CaFe2Si2 (I4/mmm)
functional: r2SCAN meta-GGA
volume of the unit cell: 158.0 Å³
number of atoms in the cell: 10
volume per atom: 15.80 Å³

rhombohedral BaB2GeO6 (R-3)
functional: r2SCAN+D3(BJ)
volume of the unit cell (hexagonal axes, 30 atoms): 348.9 Å³

orthorhombic ordered Sn0.25Si0.75O2 (Immm)
functional: rigid-ion Morse (force field)
volume of the unit cell (24 atoms): 222.0 Å³

rhombohedral RhAlF6 (R-3)
functional: MACE-MPA-0+D3(BJ) (machine-learned potential)
volume of the unit cell (hexagonal axes, Z = 3): 275.7 Å³

PtSnBr6 (R-3)
functional: rev-vdW-DF2
volume of the unit cell (hexagonal axes): 701.3 Å³
number of formula units Z: 3

MgZn3O4 (I-42m)
functional: AM05
volume of the unit cell: 191.1 Å³
number of formula units Z: 2

Rb8Pt2As3P (Cm)
functional: DFT (PBEsol)
volume of the unit cell (28 atoms): 1072 Å³

Cs2Na2HfTe4 (C222)
functional: r2SCAN meta-GGA
volume of the unit cell: 798.3 Å³
number of atoms in the cell: 18

YPd8P2 (C2/m)
functional: r2SCAN meta-GGA
volume of the unit cell (Z = 2): 349.4 Å³

monoclinic Sr4Ba3 (C2/m)
functional: r2SCAN meta-GGA
volume of the unit cell (Z = 2): 855.0 Å³
volume per atom: 61.07 Å³

trigonal TaSi4C5 (P3m1)
functional: PET-OMat-S (machine-learned potential)
volume of the unit cell (Z = 1): 112.5 Å³
volume per atom: 11.25 Å³

monoclinic Cu2B2S3Se (Pc)
functional: PET-OMAD-S (machine-learned potential)
volume of the unit cell: 230.3 Å³
number of formula units Z: 2
volume per atom: 14.39 Å³

antiperovskite AlLa3C
functional: PET-OMat-S (machine-learned potential)
volume of the unit cell (Z = 1): 140.5 Å³

alpha-elemental gallium
functional: DFT (PBEsol)
volume of the unit cell (8 atoms): 152.4 Å³
volume per atom: 19.05 Å³

tetragonal In3Hf2Sc7Sr2C2O2N (P4mm)
functional: r2SCAN meta-GGA
volume of the unit cell: 365.2 Å³
number of formula units Z: 1

beta-Sn (I41/amd)
functional: DFT (PBE)
volume of the unit cell (4 atoms): 113.5 Å³
volume per atom: 28.38 Å³